Simulation summary

Within r²SCAN with HSE06 band edges, the Zr₃Co/4H-SiC(0001̄) interface (remark: this method failed its lab check) is found to have an electron Schottky barrier of 0.88 eV and a hole Schottky barrier of 2.26 eV.
CaBF₅ (C2/c) was studied in r²SCAN, where its m_e* at 4° from [101̄] equals 0.64 m_0, its effective electron mass in the b direction equals 0.65 m_0 and its m_e* at 3° from [101] equals 0.72 m_0.
the CdZnTe₂(100) (P4̄m2) [zincblende (110)]/HgCdTe₂(100) (P4̄m2) [zincblende (110)] interface, lattice match 3 was studied in r²SCAN+rVV10 with HSE06 band edges (remark: not checked against measurements), where its valence band lineup (film measured from the substrate) equals -0.14 eV and its conduction band lineup (film measured from the substrate) equals 0.96 eV.
Within MS-PBEl, Ba₃HfSnO₇ (barium hafnium tin oxide) (I4mm) (remark: doubtful: it includes the strain energy of another functional's geometry) is found to have a formation energy per atom of -2.77 eV/atom.
Within r²SCAN+U, a random substitutional alloy of V₀.₃₅Ti₀.₆₅O₂ (Pnma) is found to have an alloy mixing energy E_mix of 1.3 meV/atom, a solid-solution interaction parameter W of 0.017 eV per shared site, a net spin moment m_s of 0.12 μB/atom, a volumetric mass density of 4.01 g/cm³ and an excess volume over the linear Vegard interpolation between end members of 0.2 %.
Within GGA-PBEsol, Fe3GaSn2 (P6/mmm) is found to have a maximum spin polarization of the phonon-limited current over all directions of 0.00 %, a magnitude of the mean spin polarization P of the phonon-limited conductivity of 0.00 % and an electron-phonon resistivity at 300 K along the direction of highest conductivity of 10.83 μΩ-cm.
ordered Sc₀.₆₂₅Ga₀.₃₇₅N (Pmmm) was studied in r²SCAN, where its formation energy per atom equals -1.37 eV/atom.
Within r²SCAN, intermetallic Y₂NiSn₂ (C2/m) is found to have an intraband plasma frequency of 2.57 eV, an rms Fermi velocity ⟨v_F²⟩^(1/2) of 3.05 ×10⁵ m/s, a ρ_0λ product of 25.6 ×10⁻¹⁶ Ω m², a ħω_p,min of 2.22 eV, a maximum Drude plasma frequency of 2.80 eV and a resistivity scaling figure of merit ρλ for the best axis of 22.7 ×10⁻¹⁶ Ω m².
Within r²SCAN, intermetallic HfTiMoCu (P4mm) is found to have a density of states at the Fermi energy including spin-orbit interaction of 0.87 per eV per atom.
YMgCrS4 (Imma) was studied in r²SCAN, where its AFM–PM transition temperature T_N equals 41 K, its T_MF equals 82 K, its Curie–Weiss temperature equals 46 K, its magnon bandwidth W equals 29 meV, its maximum magnon propagation speed equals 2.9 km/s and its lowest magnon velocity equals 1.8 km/s.
R-3m Bi2Se3(0001) on R-3m RbSmSe2(0001) was studied in r²SCAN+rVV10 with HSE06 band edges (remark: 4f levels left out), where its valence band lineup (film measured from the substrate) equals -0.81 eV.
The (0001) facet of MgInAlF₆ (magnesium indium aluminum fluoride) (P312) (outermost layer a half-occupied layer of In, subsurface 3 F) was studied in r²SCAN, where its surface energy γ equals 0.10 J/m2.
Within r²SCAN+rVV10, TiAl₃(112) (I4/mmm)/CaWO₄(001) (I4₁/a) is found to have a smallest cross-interface atomic separation of 1.83 Å and an interface dipole potential of -0.105 eV.
Within GGA-PBEsol, Hg₇Se₃Te₄ (R3m) is found to have a lowest zone-center optical phonon frequency (negative if imaginary) of 13.03 cm⁻¹.
Within PET-OMAD-S (machine-learned potential), In3BP4 (Pmm2) is found to have a lowest zone-center optical phonon frequency (negative if imaginary) of 56.46 cm⁻¹.
Ca2HfPt7P3 (I-4m2) was studied in r²SCAN, where its magnitude of the Hf quadrupole coupling constant equals 152 MHz and its highest-frequency Hf NQR line equals 32.5 MHz.